DFT results

r2SCAN+U run on Cs5CuNi2Al2O10 in P1 finished: cell volume V (Z = 1) = 418.4 Å³, volume per atom = 20.92 Å³
r2SCAN+rVV10 run on tetragonal Ta4CoW5 in #123 finished: unit cell volume (10 atoms) = 160.5 Å³
revM06 run on tetragonal TlInSeBr6 in #82 (remark: doubtful) finished: conventional cell volume = 566.6 Å³, number of atoms in the cell = 18, volume per atom = 31.48 Å³
r2SCAN+D3(BJ) run on monoclinic Zr2Se5S in #6 finished: volume of the unit cell = 187.5 Å³, number of formula units Z = 1
PET-OMAD-S (machine-learned potential) run on monoclinic TaNbN2 in #7 finished: cell volume V (8 atoms) = 85.36 Å³, volume per atom = 10.67 Å³
r2SCAN+D3(BJ)-ATM run on Cs2MgI4 in I4/mmm finished: unit cell volume = 639.1 Å³, number of atoms in the cell = 14
PBE+D3(BJ) run on monoclinic ZrS2 in #14 finished: cell volume = 236.6 Å³, number of formula units Z = 4
r2SCAN+rVV10 run on hexagonal Ni2Te in #194 finished: unit-cell volume = 91.83 Å³, number of atoms in the cell = 6
r2SCAN meta-GGA run on tetragonal Ba5Bi3O in #140 finished: unit cell volume (36 atoms) = 1413 Å³
HSEsol+SOC run on TlSe-type InGaSe2 finished: volume of the unit cell = 397.0 Å³, number of atoms in the cell = 16, volume per atom = 24.81 Å³
MACE-MPA-0 (machine-learned potential) run on triclinic Ta3NbAs4O4 in #1 finished: unit cell volume (12 atoms) = 192.1 Å³, volume per atom = 16.01 Å³
r2SCAN meta-GGA run on monoclinic HfTiTa2Si8 in #6 finished: cell volume = 180.1 Å³, number of formula units Z = 1, volume per atom = 15.01 Å³
GGA-PBEsol run on CuAu-I-type NiMn finished: volume of the unit cell (Z = 1) = 23.66 Å³
r2SCANh run on rhombohedral AuScO2 in #166 finished: unit cell volume (hexagonal axes, Z = 3) = 164.9 Å³
DFT-LDA run on hexagonal FeSb in #194 finished: unit-cell volume (Z = 2) = 65.10 Å³
PET-OMAD-S (machine-learned potential) run on In2Ga2PAs3 in F-43m finished: volume of the unit cell = 1586 Å³, number of formula units Z = 8, volume per atom = 24.79 Å³
GGA-PBEsol run on monoclinic Cd4TeSe2S in #6 finished: volume of the unit cell (8 atoms) = 229.7 Å³
PET-OMat-S (machine-learned potential) run on tetragonal CuInTe2 in #122 finished: unit cell volume = 498.7 Å³, number of atoms in the cell = 16
GGA-PBE run on trigonal Na3VCl6 in #163 finished: cell volume V (Z = 2) = 509.2 Å³
CHGNet 0.3.0+D3(BJ) (machine-learned potential) run on wurtzite InP in P63mc finished: volume of the unit cell (4 atoms) = 100.5 Å³, volume per atom = 25.13 Å³
r2SCAN meta-GGA run on Zn3Al2Te6 in R3 finished: volume of the conventional unit cell (hexagonal axes, Z = 3) = 1004 Å³
r2SCAN meta-GGA run on monoclinic Y3Sc2AlN6 in #8 finished: unit cell volume (Z = 2) = 304.6 Å³
r2SCAN+U+rVV10 run on tetragonal Rb2WBr6 in #128 finished: unit cell volume = 575.5 Å³, number of formula units Z = 2
GGA-PBE run on rock-salt NbC finished: conventional cell volume (8 atoms) = 90.89 Å³, volume per atom = 11.36 Å³
r2SCAN meta-GGA run on tetragonal Na2HgF4 in #141 finished: cell volume = 375.5 Å³, number of formula units Z = 4, volume per atom = 13.41 Å³
r2SCAN meta-GGA run on monoclinic Ni7Sb3 in #12 finished: unit-cell volume (Z = 2) = 268.2 Å³, volume per atom = 13.41 Å³
GGA-PBEsol run on γ-Fe2SiO4 in #227 finished: conventional cell volume = 542.9 Å³, number of formula units Z = 8, volume per atom = 9.695 Å³
r2SCAN meta-GGA run on LaIr2Al3 in Cmcm finished: volume of the unit cell (Z = 4) = 443.0 Å³, volume per atom = 18.46 Å³
GGA-PBEsol run on cubic CaHgBi in #216 finished: volume of the unit cell = 365.4 Å³, number of atoms in the cell = 12, volume per atom = 30.45 Å³
GGA-PBEsol run on rhombohedral Ca4S3 in #166 finished: unit cell volume (hexagonal axes) = 528.0 Å³, number of formula units Z = 3
r2SCAN meta-GGA run on monoclinic BiInSeS2 in #11 finished: volume of the conventional unit cell = 269.8 Å³, number of formula units Z = 2
r2SCAN meta-GGA run on tetragonal Li2AmSiO4 in #121 finished: unit cell volume (Z = 2) = 179.4 Å³